| Formula | Symmetry | Functional | Result |
|---|---|---|---|
| Ca2Pt2Zn3Ga | Cm | r2SCAN meta-GGA | occupation n_5d per Pt atom 9.4; centre of gravity of the occupied Pt 5d states with respect to the Fermi energy -3.46 eV; occupation n_3d per Zn atom 10; centre of gravity of the occupied Zn 3d states with respect to the Fermi energy -7.31 eV; occupation n_4s per Ga atom 1.5; centre of gravity of the occupied Ga 4s states with respect to the Fermi energy -6.38 eV |
| CdAlBr4 | P-1 | r2SCAN+rVV10 | formation energy -1.10 eV/atom |
| HfZr8 | P6/mmm | r2SCAN meta-GGA | ε2^inter(3 eV) 19; ε2^inter(5 eV) 7.7 |
| BaFeC | P4/nmm | r2SCAN+rVV10 | real permittivity ε′ at 633 nm 0.68; imaginary part of the dielectric function at 633 nm 14 |